Computed values

At the r2SCAN with HSE06 band edges level, a F-site vacancy in AgSbF₆ (silver hexafluoroantimonate(V)) (Ia3̄) shows a zero-phonon line (ZPL) for electron capture at q = +1 of 2.11 eV, a lattice reorganization energy λ (e⁻ capture, initial q = +1) of 1.55 eV, a mean energy of the phonons coupled to electron capture by a center of charge +1 of 38 meV and a classical energy barrier to non-radiative electron capture by the defect in charge state +1 of 0.05 eV.